Calculated properties

r2SCAN+rVV10 run on La8AuAs3Te4 (R-3m) finished: energy above hull = 28 meV/atom, cohesive energy = 5.29 eV/atom, density = 6.70 g/cm³, formation energy with spin-orbit coupling = -1.745 eV/atom
r2SCAN+rVV10 run on monoclinic ScBiS2 (C2/c, No. 15) finished: formation energy = -1.44 eV/atom
r2SCAN+SOC run on monoclinic Al2InNP2 (Cm, No. 8) finished: calculated band gap = 0.47 eV
DFT (r2SCAN) run on ScPdCu (Cmcm) finished: absorption of a small sphere in water (400 to 700 nm) = 19 μm²/μm³, absorption of a small sphere in water (700 to 1350 nm) = 6.8 μm²/μm³
DFT-PBEsol run on orthorhombic RbCsSbF5 (Amm2, No. 38), (100) biaxial strain, ε_∥ = +1.6%, ε_⊥ = 0 finished: lowest optical phonon at the zone centre (negative if imaginary) = 15.49 cm⁻¹, mean electronic relative permittivity = 2.418, long-wavelength refractive index (mean over directions) = 1.555
DFT (r2SCAN) run on tetragonal Zn3Hf2Mg (P4/mmm, No. 123) finished: states at the Fermi level per eV per atom of its element (Hf 5d) = 1.43, states at the Fermi level per eV per atom of its element (Zn 3d) = 0.020
DFT (r2SCAN) run on Ni5InSe (P4/mmm) finished: elastic constant (C11) = 213 GPa, elastic constant (C12) = 145 GPa, elastic constant (C13) = 139 GPa, elastic constant (C33) = 201 GPa, elastic constant (C44) = 62.5 GPa, elastic constant (C66) = 68.7 GPa
DFT (r2SCAN) run on cubic CdS (F-43m, No. 216) finished: largest longitudinal e = 0.34 C/m², largest longitudinal d = 6.6 pC/N, largest shear d = 11.4 pC/N, size of hydrostatic d = 0.0 pC/N, largest longitudinal g = 78.7 mV m/N, largest thickness coupling k2 = 1.5 %
r2SCAN+rVV10 run on hexagonal Mo3AuTe3 (P63/m, No. 176) finished: formation energy = -0.11 eV/atom
DFT (r2SCAN) run on WNi3 (Pmmn) finished: permittivity at 633 nm (ε1) = 11, permittivity at 633 nm (ε2) = 39
PET-OMat-S+D3(BJ) (machine-learned potential) run on monoclinic Sr4Te2Br3Cl (Cm, No. 8) finished: volume = 34.0 Å³/atom
DFT (r2SCAN) run on orthorhombic Zn2Rh3V (Cmmm, No. 65) finished: states at the Fermi level per eV per atom of its element (V 3d) = 0.81, states at the Fermi level per eV per atom of its element (Rh 4d) = 0.44, states at the Fermi level per eV per atom of its element (Zn 3d) = 0.005